Calculated properties

Compound, Symmetry, Theory, Separation of the two highest valence bands in the VBM spin channel [eV]
K2TlCrBr6, P21/c, r2SCAN+U+rVV10, 0.00